DFT results

Compound, Symmetry, Theory, Remark, Result
monoclinic Rb₂RhCl₄F₂, No. 12, r2SCAN+rVV10, -, magnetic moment 1.00 μB per formula unit
tetragonal NaBiPd₂F₈, No. 97, r2SCAN+rVV10, -, net magnetic moment 0.00 μB/formula unit
TaNb2TiCo8, P3m1, PBE, another spin order may be lower, total magnetic moment 3.89 μB per formula unit
D019 Fe₃Ga, -, WC, -, total magnetic moment per formula unit 6.22 μB
Li2MnAgP2, P-4m2, r²SCAN, -, net moment 4.00 μB/formula unit
tetragonal MnRh₅Cu₂, No. 139, HSE06, other calculations of this phase find no net moment, total spin moment per formula unit 3.18 μB
hexagonal ThRu₃Si₂, No. 191, r2SCAN+rVV10, -, magnetic moment 0.00 μB per formula unit
Ta28HgTe4Se4, I4/mmm, r2SCAN+rVV10, -, total magnetic moment per formula unit 0.00 μB
Nb5Sb4, I4/m, r²SCAN, -, magnetic moment per formula unit 0.00 μB
B20 NiSi, P213, r²SCAN, -, magnetic moment 0.00 μB/formula unit
tetragonal Mg₃₀MnAlO₃₂, No. 123, r2SCAN+U, -, total spin moment 4.02 μB/formula unit
monoclinic NaCuS₂, No. 14, r2SCAN+rVV10, -, magnetic moment 0.00 μB/formula unit
orthorhombic AgBiSeBr₂, No. 62, HSE06+D3, -, magnetic moment 0.00 μB per formula unit
Sb4Te3Se6, P-3m1, r2SCAN+rVV10, -, net magnetisation 0.00 μB per formula unit
monoclinic KMnO₂, No. 11, r2SCAN+U, -, net magnetisation 0.00 μB per formula unit
Cu12Cd6Si5As2Te11S12, P1, r2SCANh, -, magnetic moment 0.00 μB per formula unit